1. Mg(0001)/HfN(110) (rock salt structure): r2SCAN+rVV10 work of separation 2.23 J/m², work of adhesion (at most twice the metal's surface energy) 1.33 J/m², contact angle 0 degrees, spacing 2.38 Å
2. LaHS in P6$_3$/mmc, #194: r²SCAN field gradient Vzz (La) 9.44 ×10²¹ V/m², field gradient's asymmetry (La) 0.00, quadrupole coupling size (La) 47.0 MHz, highest NQR line (La) 10.1 MHz, field gradient Vzz (H) -0.41 ×10²¹ V/m², field gradient's asymmetry (H) 0.00
3. LaYMn$_4$Ge$_4$ in P4/mmm, #123, (001) facet, terminated by a half layer of La over Ge: r²SCAN tensile surface stress averaged over directions 0.9 N/m
4. TiPdP in Pnma, #62: r2SCAN+SOC orbital moments (spins along a, Pd) 0.004 μB, orbital moments (spins along c, Ti) 0.000 μB, orbital moments (spins along c, Pd) 0.004 μB